We ran DFT-LDA on Li substituting for Zn (Li_Zn) (next to 1 S and 3 Se) in MgZnSSe [Cm] (on 1 of 8 sublattice sites) (remark: doubtful: it includes the strain energy of another functional's geometry) and found that its substitution energy E_sub is 0.2 eV.
We ran r²SCAN on K substituting for Ba (K_Ba) in Ba2Au4Sn3Sb [C222] (on 1 of 6 sublattice sites) (remark: doubtful: it includes the strain energy of another functional's geometry) and found that its substitution energy E_sub is 1.7 eV.
When Ga substituting for Nb (Ga_Nb) in 2H-NbSe2 (on 1 of 8 sublattice sites) is calculated with GGA-PBEsol (remark: doubtful: it includes the strain energy of another functional's geometry), the substitution energy E_sub is 2.6 eV.
We ran HSE on As substituting for N (As_N) (next to 3 Mo and 3 V) in V3Mo5N8 [P-3m1] (on 1 of 16 sublattice sites) and found that its substitution energy E_sub is 3.5 eV.
We ran HSE on Al substituting for Zn (Al_Zn) in Mg5Zn [R32] (on 1 of 8 sublattice sites) and found that its substitution energy E_sub is 0.2 eV.
When Hf substituting for Ti (Hf_Ti) (12-fold site) in Ti4Ga2AlGe5 [C2] (on 1 of 16 sublattice sites) is calculated with SevenNet-l3i5 (machine-learned potential), the substitution energy E_sub is -0.1 eV.
When Zn substituting for Ga (Zn_Ga) (site 2 of 4) in InGa2AsSb2 [P3m1] (on 1 of 12 sublattice sites) is calculated with WC (remark: doubtful: it includes the strain energy of another functional's geometry), the substitution energy E_sub is 0.7 eV.
We ran PET-MAD-S 1.6 (machine-learned potential) on Al substituting for Zn (Al_Zn) (site 2 of 2) in Pd12Zn3Bi [P4/mmm] (on 1 of 6 sublattice sites) and found that its substitution energy E_sub is -1.1 eV.
When Al substituting for Pt (Al_Pt) (site 1 of 4) in RuPt9Pd2 [P4/mmm] (on 1 of 18 sublattice sites) is calculated with HSE (remark: doubtful: it includes the strain energy of another functional's geometry), the substitution energy E_sub is -3.3 eV.
We ran r2SCAN+rVV10 on Lu substituting for Sr (Lu_Sr) in Sr2AuBiO6 [C2/m] (on 1 of 10 sublattice sites) and found that its substitution energy E_sub is -1.1 eV.
When Zn substituting for Al (Zn_Al) (site 2 of 3) in InAl3P4 [Pm] (on 1 of 12 sublattice sites) is calculated with rev-vdW-DF2 (remark: doubtful: it includes the strain energy of another functional's geometry), the substitution energy E_sub is 1.6 eV.
We ran HSE on Ge substituting for Ga (Ge_Ga) in AuZn4Ga [P4/mmm] (on 1 of 4 sublattice sites) (remark: doubtful) and found that its substitution energy E_sub is 0.5 eV.
When Li substituting for Zn (site 2 of 2) in CdZn3Se4 [Pmm2] (1 in 12) is calculated with PET-OMat-S (machine-learned potential), the substitution energy E_sub is -0.4 eV.
When Mn substituting for Co (Mn_Co) in UCo2Ge2 [I4/mmm] (on 1 of 10 sublattice sites) is calculated with DFT-LDA (remark: doubtful: it includes the strain energy of another functional's geometry), the substitution energy E_sub is 0.4 eV.
When Cl substituting for Te (Cl_Te) in PdTe2 [Pa-3] (on 1 of 16 sublattice sites) is calculated with SCAN (remark: doubtful: it includes the strain energy of another functional's geometry), the substitution energy E_sub is 0.1 eV.
When Pb substituting for Ag (site 2 of 2) in Ba2Ag2Se3 [P-1] (1 in 8) is calculated with HSE, the substitution energy E_sub is 1.3 eV.
When Cd substituting for vanadium (Cd_V) in tetragonal rutile VO2 (on 1 of 8 sublattice sites) is calculated with DFT-LDA (remark: doubtful: it includes the strain energy of another functional's geometry), the substitution energy E_sub is 5.3 eV.
We ran SevenNet-0 (machine-learned potential) on S substituting for Se (S_Se) in CuAlSeTe [I2_12_12_1] (on 1 of 8 sublattice sites) and found that its substitution energy E_sub is -0.2 eV.
We ran MACE-MPA-0 (machine-learned potential) on Cd substituting for Cu (Cd_Cu) in Cs5CuO2Te [P4/mmm] (on 1 of 4 sublattice sites) and found that its substitution energy E_sub is 0.8 eV.
We ran r²SCAN on In substituting for Ag (In_Ag) in Ti3AgCu4 [Pmm2] (on 1 of 4 sublattice sites) and found that its substitution energy E_sub is -0.3 eV.
We ran r2SCAN+D3(BJ) on Be substituting for Mg (Be_Mg) in MgGeP2 [I-42d] (on 1 of 10 sublattice sites) and found that its substitution energy E_sub is 0.8 eV.
When W substituting for Ti in TiAg4 [C2/m] (1 in 6) is calculated with MACE-MPA-0 (machine-learned potential), the substitution energy E_sub is 2.9 eV.
When Hg substituting for Tl (Hg_Tl) in CsTlTe [P3m1] (on 1 of 9 sublattice sites) is calculated with GGA-PBEsol (remark: doubtful), the substitution energy E_sub is 0.5 eV.
When Al substituting for Zn (Al_Zn) in CsRb3Zn2Sn2 [Pm] (on 1 of 8 sublattice sites) is calculated with HSE (remark: doubtful: it includes the strain energy of another functional's geometry), the substitution energy E_sub is 0.6 eV.